Task: estimate the r2SCAN+rVV10, against HSE06's band edges result for Li replacing Be in tetragonal BeCdS<sub>2</sub> in I-42d, No. 122.
Answer: dopant acceptor level above the valence-band top 0.50 eV and defect's deepest level, from the nearer band edge 0.50 eV

Task: estimate the TASK result for a sheet of HfSnS4 in Pmc21 (2 layers).
Answer: surface ionization energy 7.08 eV

Q: What does r2SCAN meta-GGA give for monoclinic W<sub>2</sub>GdRbO<sub>8</sub> in C2/c, No. 15 (calculated at 600 K)?
A: The lattice thermal conductivity (a) is 1.6 W/(m K), the lattice thermal conductivity (b) is 1.4 W/(m K) and the lattice thermal conductivity (c) is 2.0 W/(m K).

Task: estimate the r2SCAN+rVV10 result for monoclinic C<sub>6</sub>H<sub>16</sub>Ag<sub>2</sub>Br<sub>4</sub>N<sub>2</sub> in P2<sub>1</sub>/c, No. 14.
Answer: electrons per atom (filled shells, H 1s) 0.6, band centre from the valence band top (filled shells, H 1s) -5.97 eV, electrons per atom (filled shells, Br 4p) 5.6 and band centre from the valence band top (filled shells, Br 4p) -1.80 eV